Calculated properties

## melt-quenched amorphous W0.5Si0.1B0.4
r2SCAN results
remark: a learned potential made the glass
ρ (Kubo-Greenwood, 300 K): 183 uOhm cm

## a-Ni0.7B0.3
r2SCAN results
remark: a learned potential made the glass
ρ (Kubo-Greenwood, 300 K): 111 uOhm cm

## amorphous Mg70Cu24Ag6
r2SCAN results
remark: a learned potential made the glass
ρ (Kubo-Greenwood, 300 K): 68.1 uOhm cm

## amorphous Zr51Y49
r2SCAN results
remark: a learned potential made the glass; some cells are partly ordered
ρ (Kubo-Greenwood, 300 K): 209 uOhm cm

## melt-quenched amorphous N38Zr62
r2SCAN results
remark: a learned potential made the glass; some cells are partly ordered
ρ (Kubo-Greenwood, 300 K): 275 uOhm cm

## a-Cu74Ti26
r2SCAN results
remark: a learned potential made the glass; some cells are partly ordered
ρ (Kubo-Greenwood, 300 K): 166 uOhm cm